crystal, symmetry, case, functional, remark, result
AgAs₁₅ (silver arsenide), P-1, -, r2SCAN+rVV10, -, energy above hull 24 meV/atom; cohesive energy 3.04 eV/atom; density 5.28 g/cm³
Sr2CoTaO6, Fm-3m, Co on Ta's site, r2SCAN with HSE06 band edges, further charges may be stable, zero phonon line (hole capture at charge -2) 2.12 eV; relaxation energy (hole capture at charge -2) 0.32 eV; mean phonon energy (hole capture at charge -2) 41 meV; lower bound on the Huang Rhys factor (hole capture at charge -2) 7.8; classical barrier to nonradiative capture (hole capture at charge -2) 2.52 eV; emission peak if radiative (hole capture at charge -2) 1.80 eV
monoclinic zirconia, P2₁/c, Ga replacing Zr next to Mg replacing Zr, HSE06, -, net spin moment (charge -3) 0 μB
Lu₂NiO₅ (lutetium nickel oxide), C2/m, -, "PET-MAD, harmonic, on a structure that the potential relaxed and DFT didn't", -, "lowest optical phonon at Γ (negative if imaginary) by a learned potential 107 cm⁻¹; highest phonon at Γ without the LO shift by a learned potential 634 cm⁻¹; lowest phonon among the waves that double the cell (negative if imaginary) by a learned potential 59 cm⁻¹; most imaginary phonon (negative, or 0 if there is none) by a learned potential 0 cm⁻¹; top of the phonon spectrum by a learned potential 656 cm⁻¹; mean phonon frequency by a learned potential 358 cm⁻¹"
La₂Rh₄InSb₃ (lanthanum rhodium indium antimonide), P-4m2, -, r2SCAN, -, bulk modulus 121 GPa
CsPbBr₃ (cesium lead bromide), R-3c, -, GW (G0W0@PBE), -, calculated smallest direct gap 3.142 eV
CaLa₃Co₈P₈ (calcium lanthanum cobalt phosphide), P4/mmm, -, r2SCAN, -, field gradient Vzz (Ca) -0.77 ×10²¹ V/m²; field gradient's asymmetry (Ca) 0.00; quadrupole coupling size (Ca) 0.763 MHz; highest NQR line (Ca) 0.163 MHz
Ag2 B2 S2 Se1 Te1, C2, (001) plane strained biaxially by +1.2%, PET-OMAD-S (machine-learned potential), -, "energy relative to the unstrained cell 1.586 meV/atom; mean in-plane stress, positive in tension 1.261 GPa"